Calculated properties

When Ba7Cu24MgO32 in Fmm2 is calculated with HSE06 (remark: the magnetic order is undecided), the magnetic moment is 0.00 μB/formula unit.
We ran PBEsol+U on CsFeF6 in R-3m (remark: another spin order may be lower) and found that its magnetic moment is 3.00 μB/formula unit.
We ran r²SCAN+U on Fe9(OH)27·5H2O in P1 (remark: the magnetic order is undecided) and found that its magnetic moment is 5.00 μB/formula unit.
We ran r²SCAN+U on Cu3FeGaRh3O9 in P3m1 (remark: the magnetic order is undecided) and found that its magnetic moment is 0.00 μB/formula unit.
When In5BiSe in Pm is calculated with r²SCAN+rVV10, the magnetic moment is 0.00 μB/formula unit.
When IrSi3As3 in Cm is calculated with r2SCAN, the magnetic moment is 0.00 μB/formula unit.
We ran r2SCAN on Li2GaAlSi4As8 in P-4 and found that its magnetic moment is 0.00 μB/formula unit.
We ran r2SCAN on Sc2TiSi in Pbcm (remark: the magnetic order is undecided) and found that its magnetic moment is 0.1 μB/formula unit.
We ran r2SCAN on Ca8Fe3N8 in C2/m and found that its magnetic moment is 2.00 μB/formula unit.
We ran r2SCAN on rubidium bisulfide in Pnma and found that its magnetic moment is 0.00 μB/formula unit.
When spinel MnRh2O4 is calculated with PBE (remark: not the ground state), the magnetic moment is 5.00 μB/formula unit.
We ran AM05 on MnFePdNi5 in Amm2 (remark: another spin order may be lower) and found that its magnetic moment is 9.72 μB/formula unit.
We ran rVV10 on YbAgGe in P-62m and found that its magnetic moment is 0.00 μB/formula unit.
We ran r²SCAN+U on BeMnSiO4 in I-4 and found that its magnetic moment is 0.00 μB/formula unit.
We ran r2SCAN on K3W2Co4As6 in I4/mmm and found that its magnetic moment is 0.00 μB/formula unit.
We ran LDA+U on Sr2CuF6 in Cmce and found that its magnetic moment is 1.00 μB/formula unit.